crystal, symmetry, theory, result
Cu3GeO4, No. 121, PBEsol, unit cell volume (Z = 2) 184.4 Å³
BaSrRhGe, No. 160, PET-OMat-S (machine-learned potential), unit cell volume (hexagonal axes) 427.8 Å³; number of atoms in the cell 12; volume per atom 35.65 Å³
WAl5, No. 155, r2SCAN+SOC, unit cell volume (hexagonal axes) 272.1 Å³; number of atoms in the cell 18
La2Ir3Ga, R-3m, r²SCAN, "unit cell volume (hexagonal axes, Z = 3) 344.7 Å³"
K2Ga3, No. 139, HISS+SOC, unit cell volume (Z = 4) 555.1 Å³
SnZn5Se5Te, No. 156, PET-MAD-S 1.6 (machine-learned potential), unit cell volume (Z = 1) 311.2 Å³; volume per atom 25.94 Å³
YAgTe2, No. 164, r2SCAN+D3(BJ)-ATM, unit cell volume 113.7 Å³; number of formula units Z 1
SnSO5, No. 15, PBEsol, unit cell volume 371.0 Å³; number of formula units Z 4
In4GaAs4Sb, No. 8, PBEsol, unit cell volume 563.2 Å³; number of formula units Z 2
Sr3RhO5, No. 62, r²SCAN, unit cell volume 546.5 Å³; number of atoms in the cell 36; volume per atom 15.18 Å³
HfSi4Ge2C7, No. 8, PBEsol, unit cell volume (28 atoms) 321.5 Å³
LaTaO4, No. 115, SevenNet-l3i5 (machine-learned potential), unit cell volume (Z = 1) 76.65 Å³; volume per atom 12.78 Å³
Fe4Pt3Pd2, No. 12, MACE-MPA-0 (machine-learned potential), unit cell volume 256.6 Å³; number of formula units Z 2
IrGe, No. 194, PBEsol, unit cell volume 64.07 Å³; number of formula units Z 2; volume per atom 16.02 Å³
RhAuSn2, No. 164, MACE-MPA-0 (machine-learned potential), unit cell volume (4 atoms) 85.07 Å³
CaCuAlSi2, I-4m2, r²SCAN, unit cell volume 173.1 Å³; number of atoms in the cell 10